First-principles data

HSE06 predicts that Ag2CdSiS3Te (P1) has a total energy with respect to the Cm-ordered phase of -10.30 meV atom⁻¹.